First-principles data

| compound | symmetry | system | theory | remark | result |
|---|---|---|---|---|---|
| scandium palladium silicide Sc2Pd3Si4 | Cmce | - | DFT-r2SCAN | - | lightness in the CIE L*a*b* color space 77; CIELAB a* 0.00; b* (CIELAB color) 3; chroma C* 3 |
| C26H22MnN12 | P-1 | - | r2SCAN+rVV10 shifted to the HSE06 gap | - | n (λ = 589 nm, E at 27° to a) 1.68; index of refraction at 589 nm for light polarized 34° from the c-axis 1.79; real part of the refractive index at 589 nm with the electric field 8° off the b axis 1.98 |
| CrMnAsP | Pm | 1 + 1 superlattice | DFT-HSE06 | doubtful: it relaxed to a cell whose proportions differ from the given one's by over 8% | computed bandgap energy 0.0 eV |
| Cu2CdGeTe3S | Cm | mobile holes (h⁺) | HSE06 + spin-orbit coupling | - | maximum PF/τ at 300 K with a Seebeck coefficient of at least 100 μV/K in magnitude 3.4 ×10¹⁰ W/(m K² s); maximum PF/τ at 600 K with a Seebeck coefficient of at least 100 μV/K in magnitude 21 ×10¹⁰ W/(m K² s) |
| Pn-3m Cu2O(110) on F-43m CdS(110) | - | - | r2SCAN+rVV10 with HSE06 band edges | - | valence band step from CdS to Cu2O 0.790 eV; conduction band step from CdS to Cu2O 0.632 eV |
| Cs2MgSnS4 | I-4 | - | r2SCAN+rVV10 | - | first-neighbor distance r(Sn–S) 2.40 angstrom; first-neighbor distance r(Mg–S) 2.44 angstrom; first-neighbor distance r(Cs–S) 3.40 angstrom |
| Zn2VO4(OH) | Pnma | - | DFT-HSE06 | - | computed smallest direct band-gap energy E_g,dir 4.36 eV; computed SOC-corrected band gap 4.36 eV |
| CaCuScTeSe2 | Cmcm | - | DFT-r2SCAN | - | m_h* along a 0.19 m_0; c-axis hole effective mass 0.81 m_0 |
| SnSb6Te10 | R-3m | - | r2SCAN+rVV10 | - | ΔE_hull 0.0 meV per atom; cohesion energy 2.81 eV/atom; theoretical density 6.36 g cm⁻³; formation energy with SOC -0.142 eV/atom |
| La2NCl | R-3m | on the lattice of La2CCl | DFT-r2SCAN | doubtful | phonon-induced electrical resistivity parallel to the basal plane at 300 K 56.41 micro-ohm cm; c-axis resistivity due to electron-phonon scattering at 300 K 851.8 micro-ohm cm; electron-phonon coupling parameter 0.339; electronic mean free path ℓ at 300 K 5.805 nm |
| TlAcOBr2 | P4/nmm | - | r2SCAN+rVV10 shifted to the HSE06 gap | - | static index of refraction (electronic only) 2.02; high-frequency dielectric constant 4.09; index of refraction at 589 nm 2.10; Δn(λ → ∞) 0.118; refractive-index anisotropy at 589 nm 0.143; Abbe number (ν_d) 18 |
| silver palladium fluoride Ag3PdF6 | Fmmm | - | DFT-r2SCAN | - | computed smallest direct band-gap energy E_g,dir 0.75 eV |
| crystalline HfZrC2 on an amorphous HfO2 substrate, interfacial oxygen 2 nm⁻² | - | - | r2SCAN with HSE06 band edges | a learned potential made the glass; doubtful | Schottky barrier Φ_p 4.533 eV |
| SrReGe | P4/nmm | - | DFT-PBEsol | without LO-TO splitting | maximum zone-center phonon frequency (no LO-TO splitting) 246 cm^-1 |
| MgO (magnesium monoxide) | - | Mn diffusing interstitially, q=+2, unpaired electrons: 5 | DFT-HSE06 | - | 3D migration barrier 0.69 eV |
| titanium vanadium carbide Ti2V2C3 | C2/m | - | DFT-r2SCAN | - | ΔE_f -0.8 eV/atom |
| Mg2GeO4 | Fd-3m | Ge on Mg's site | r2SCAN with HSE06 band edges | further charges may be stable | (2+/0) level relative to the valence band maximum 3.99 eV; (2+/0) level's depth below the conduction band minimum 1.23 eV |
| a-Ge–Se (39 at.% Ge and 61 at.% Se) | - | - | r2SCAN+rVV10 | a learned potential made the glass; this method failed its lab check; its conductivities tend to be low | thermal conductivity at 100 K from Allen-Feldman theory 0.155 W/m-K; thermal conductivity at 150 K from Allen-Feldman theory 0.167 W/m-K; thermal conductivity at 200 K from Allen-Feldman theory 0.172 W/m-K; thermal conductivity at 250 K from Allen-Feldman theory 0.175 W/m-K; thermal conductivity at 400 K from Allen-Feldman theory 0.178 W/m-K; thermal conductivity at 500 K from Allen-Feldman theory 0.179 W/m-K |
| Pd4Pt7Sb | C2/m | - | DFT-r2SCAN | - | palladium 4d occupation number per atom 9.3; centre of gravity of the occupied Pd 4d states with respect to the Fermi energy -2.81 eV; platinum 5d occupation number per atom 9.0; centre of gravity of the occupied Pt 5d states with respect to the Fermi energy -3.23 eV; antimony 5s occupation number per atom 1.5; centre of gravity of the occupied Sb 5s states with respect to the Fermi energy -10.73 eV |
| cesium molybdenum oxide Cs3MoO5 | Ibam | - | r2SCAN+U | the magnetic order is undecided | largest atomic magnetic moment 0.93 Bohr magnetons; spontaneous magnetization 0.06 T; energy by which FM order is favored over the best competing order 0.0 meV per magnetic atom |
| lanthanum platinum aluminum germanide La3PtAl3Ge2 | P-62m | - | DFT-r2SCAN | metallic, and in good metals electrons carry most of the heat | ratio of bulk modulus to shear modulus 3.58; longitudinal elastic wave velocity (v_l) 3.93 km/s; shear-wave speed c_s 1.77 km/s; average sound velocity 2.00 km/s; Debye temperature T_D 210 K; κ_L,min 0.52 W/m-K |
| Zn5In2S8 | I-4m2 | - | Boltzmann equation in r2SCAN | - | relative coherence contribution to the lattice thermal conductivity at 300 K (BTE, r2SCAN) 1.61 %; ratio of κ_L in the most conductive direction to that in the least conductive at 300 K (Boltzmann transport, r²SCAN) 1.07; lowest principal lattice thermal conductivity at 300 K from the phonon Boltzmann equation with r2SCAN force constants 9.69 W/m-K; mean relative spectral width of the phonon modes at 300 K from Boltzmann transport theory at the r²SCAN level 1.58 %; average lattice thermal conductivity at 300 K (r2SCAN) 9.93 W/m-K |
| Mg2Rh3Sn2 intermetallic | R3m | - | DFT-r2SCAN | - | D(E_F) 0.54 per eV per atom |
| MgMn4Ta4Nb4O24 | P2 | - | r2SCAN+U | - | electron effective mass for density of states calculations 7.0 m_0; effective density of states in the conduction band at 300 K 4.7e+20 per cm³; gap to the next-higher conduction band in the same spin channel 0.00 eV; effective mass of holes 4.7 m_0; hole density-of-states effective mass 5.6 m_0; N_V (300 K) 3.3e+20 per cm³ |